DFT results

| compound | space group | system | theory | remark | result | expt. |
|---|---|---|---|---|---|---|
| TiV₂C₂ | Immm | element: C | r²SCAN, harmonic, at constant volume | - | C_V(298 K) from r2SCAN harmonic phonons 87.0 J/(mol K) | - |
| Pd2IrO6 | Pnnm | - | r2SCAN | - | energy above the convex hull 0.0 meV/atom; E_coh 4.23 eV per atom; density of states at the Fermi energy 0.20 per eV per atom; unenhanced Sommerfeld coefficient γ 4.23 mJ/(mol K²); density 8.71 g/cm^3; energy of formation including the spin-orbit interaction -0.643 eV per atom | - |
| Ba₂Pt₆SnP | C2/m | - | r2SCAN | - | energy above the convex hull 47 meV/atom; E_coh 5.27 eV per atom; density of states at the Fermi energy 0.32 per eV per atom; unenhanced Sommerfeld coefficient γ 7.5 mJ/(mol K²); density 11.92 g/cm^3; energy of formation including the spin-orbit interaction -0.742 eV per atom | - |
| Co₃Rh | Pmmn | - | r2SCAN | - | energy above the convex hull 25 meV/atom; E_coh 4.90 eV per atom; density of states at the Fermi energy 0.76 per eV per atom; unenhanced Sommerfeld coefficient γ 7.20 mJ/(mol K²); density 9.98 g/cm^3 | - |
| ScTiSn | P4/nmm | - | r2SCAN | - | energy above the convex hull 0.0 meV/atom; E_coh 4.58 eV per atom; density of states at the Fermi energy 0.63 per eV per atom; unenhanced Sommerfeld coefficient γ 4.44 mJ/(mol K²); density 5.41 g/cm^3; energy of formation including the spin-orbit interaction -0.589 eV per atom | - |
| LiLa2TaO6 | P21/c | - | r2SCAN | - | heat capacity C_v at 50 K 39 J/(mol K); heat capacity C_v at 100 K 93 J/(mol K); heat capacity C_v at 200 K 166 J/(mol K); heat capacity C_v at 298 K 201 J/(mol K); heat capacity C_v at 600 K 235 J/(mol K); heat capacity C_v at 1000 K 244 J/(mol K) | - |
| PrIr₂Ge₂ | P4/nmm | - | r2SCAN | - | lattice vibrational entropy at 50 K 23.0 J/(mol K); lattice vibrational entropy at 100 K 68.5 J/(mol K); lattice vibrational entropy at 200 K 139.0 J/(mol K); lattice vibrational entropy at 298 K 185.5 J/(mol K); lattice vibrational entropy at 600 K 270.5 J/(mol K); lattice vibrational entropy at 1000 K 333.5 J/(mol K) | - |
| Nb₃SiS₆ | P6₃22 | - | r2SCAN | - | energy above the convex hull 92 meV/atom; E_coh 5.25 eV per atom; density of states at the Fermi energy 0.27 per eV per atom; unenhanced Sommerfeld coefficient γ 6.4 mJ/(mol K²); density 4.55 g/cm^3 | - |
| Fe₄PtCo₃ | C2/m | - | PBEsol+DMFT | - | Sommerfeld coefficient 140.48 mJ/(mol K²) | - |
| BaSb | P-6m2 | - | r²SCAN+rVV10 | - | heat capacity C_v at 50 K 30.8 J/(mol K); heat capacity C_v at 100 K 43.4 J/(mol K); heat capacity C_v at 200 K 48.2 J/(mol K); heat capacity C_v at 298 K 49.0 J/(mol K); heat capacity C_v at 600 K 49.6 J/(mol K); heat capacity C_v at 1000 K 49.8 J/(mol K) | - |
| HoAgSn | P6₃mc | - | r2SCAN | 4f levels left out | energy above the convex hull 0.0 meV/atom; density of states at the Fermi energy 0.12 per eV per atom; unenhanced Sommerfeld coefficient γ 0.87 mJ/(mol K²); density 9.27 g/cm^3; energy of formation including the spin-orbit interaction -0.651 eV per atom | - |
| CaAg₃Sn₃ | R-3 | - | r2SCAN | - | energy above the convex hull 102 meV/atom; E_coh 3.07 eV per atom; density of states at the Fermi energy 0.22 per eV per atom; unenhanced Sommerfeld coefficient γ 3.57 mJ/(mol K²); density 7.23 g/cm^3; energy of formation including the spin-orbit interaction -0.139 eV per atom | - |
| Ti₃CuC | Pm-3m | - | r2SCAN | - | energy above the convex hull 86 meV/atom; E_coh 5.54 eV per atom; density of states at the Fermi energy 0.44 per eV per atom; unenhanced Sommerfeld coefficient γ 5.20 mJ/(mol K²); density 5.20 g/cm^3 | - |
| TiMo₃ | Fm-3m | - | PET-OMAD-S (machine-learned potential) | - | lowest zone-centre optic mode frequency (negative when imaginary) 197.2 cm^-1; mean linear thermal expansivity at 300 K 6.080 ppm/K; heat-capacity-weighted average of the mode Grüneisen parameters at 300 K 1.561; molar heat capacity at constant pressure and 300 K 92.88 J/(mol K); absolute entropy at 298.15 K 112.40 J/(mol K) | - |
| VAs | Cmcm | - | r2SCAN | - | energy above the convex hull 128 meV/atom; E_coh 4.30 eV per atom; density of states at the Fermi energy 0.54 per eV per atom; unenhanced Sommerfeld coefficient γ 2.56 mJ/(mol K²); density 7.05 g/cm^3 | VAs (Pnma): density 6.28 g/cm³ |
| CoPdB₂ | P2₁/c | uniaxial [010] strain of -1% | PBEsol+DMFT | - | Sommerfeld coefficient 6.800 mJ/(mol K²) | - |
| ScNbCoZn | P4mm | - | PBEsol+DMFT | - | Sommerfeld coefficient 10.488 mJ/(mol K²) | - |
| V3MoS8 | Cm | - | r²SCAN+rVV10 | - | energy above the convex hull 26 meV/atom; E_coh 4.80 eV per atom; density of states at the Fermi energy 0.17 per eV per atom; unenhanced Sommerfeld coefficient γ 4.8 mJ/(mol K²); density 3.98 g/cm^3 | - |
| La₂Sc₂Sb₂P | I4/mmm | - | r²SCAN+rVV10 | - | energy above the convex hull 109 meV/atom; E_coh 5.00 eV per atom; density of states at the Fermi energy 0.80 per eV per atom; unenhanced Sommerfeld coefficient γ 13.23 mJ/(mol K²); density 5.52 g/cm^3; energy of formation including the spin-orbit interaction -1.281 eV per atom | - |
| amorphous tungsten-phosphorus (76 at.% W and 24 at.% P) | - | - | r2SCAN | a learned potential made the glass | vibrational entropy S_vib at 300 K 4.03 k_B per atom; ZPE 34.3 meV/atom | - |
| Ba4TaAs4 | P42/nmc | - | r²SCAN+rVV10 | - | energy above the convex hull 56 meV/atom; E_coh 4.44 eV per atom; density of states at the Fermi energy 0.26 per eV per atom; unenhanced Sommerfeld coefficient γ 5.49 mJ/(mol K²); density 5.56 g/cm^3; energy of formation including the spin-orbit interaction -1.167 eV per atom | - |
| VRhPt | Cmcm | - | r2SCAN | - | energy above the convex hull 14 meV/atom; E_coh 5.80 eV per atom; density of states at the Fermi energy 0.76 per eV per atom; unenhanced Sommerfeld coefficient γ 5.40 mJ/(mol K²); density 13.92 g/cm^3; energy of formation including the spin-orbit interaction -0.528 eV per atom | - |
| Sr₂Pt₆GaB | R-3m | - | r2SCAN | - | energy above the convex hull 41 meV/atom; E_coh 5.46 eV per atom; density of states at the Fermi energy 0.33 per eV per atom; unenhanced Sommerfeld coefficient γ 7.8 mJ/(mol K²); density 12.82 g/cm^3; energy of formation including the spin-orbit interaction -0.749 eV per atom | - |
| HfCu₂Zn₃ | P6₃/mmc | - | r2SCAN | - | energy above the convex hull 44 meV/atom; E_coh 3.26 eV per atom; density of states at the Fermi energy 0.36 per eV per atom; unenhanced Sommerfeld coefficient γ 5.10 mJ/(mol K²); density 9.63 g/cm^3; energy of formation including the spin-orbit interaction -0.164 eV per atom | - |